Calculations on MoPO4 (space group P-1) with r2SCAN+U yield a unit cell volume (Z = 2) of 138.2 Å³.
Calculations on LiMnNiSi (space group P-3m1) with r²SCAN yield a unit cell volume of 110.6 Å³ and a number of formula units Z of 2.
With SevenNet-0 (machine-learned potential), we obtain for CaInSn (space group P63/mmc) a unit cell volume (6 atoms) of 165.7 Å³.
With CHGNet 0.3.0+D3(BJ) (machine-learned potential), we obtain for wurtzite AlP (space group P63mc) a unit cell volume (Z = 2) of 80.49 Å³ and a volume per atom of 20.12 Å³.
Calculations on Y4N2STeSe (space group Cm) with GGA-PBEsol yield a unit cell volume of 402.7 Å³ and a number of atoms in the cell of 18.
With PET-OMat-S (machine-learned potential), we obtain for HfZrTi2Cr8 (space group P3m1) a unit cell volume of 170.2 Å³ and a number of atoms in the cell of 12.
With r2SCANh, we obtain for Y11Ga20CrO48 (space group C2) a unit cell volume of 1832 Å³ and a number of formula units Z of 2.
Calculations on Pd5PtGe3 (space group Amm2) with PET-OMat-S (machine-learned potential) yield a unit cell volume (18 atoms) of 280.0 Å³ and a volume per atom of 15.56 Å³.
With revTPSS, we obtain for TiTa2WCo8 (space group P3m1) (remark: doubtful) a unit cell volume (Z = 1) of 144.0 Å³.
Calculations on L12 Pd3Sn with MS2 yield a unit cell volume (4 atoms) of 62.63 Å³ and a volume per atom of 15.66 Å³.
Calculations on YCu2O4 (space group C2/c) with HSE06 yield a unit cell volume (Z = 4) of 303.2 Å³.
With HSE06, we obtain for CdSiBr6 (space group R-3) a unit cell volume (hexagonal axes, 24 atoms) of 661.6 Å³.